First-principles data

Crystal, Space group, Method, Result
Ba4Pd3ThO12, R-3m, r2SCAN, dNN(Pd–O) 1.96 Å; dNN(Th–O) 2.23 Å; dNN(Ba–O) 2.81 Å
Sr3UO6, "P21/c, #14", r2SCAN, dimensionless Fröhlich hole–phonon coupling constant 5.22; polaronic binding energy of a hole 279 meV; effective longitudinal optical phonon frequency 50 meV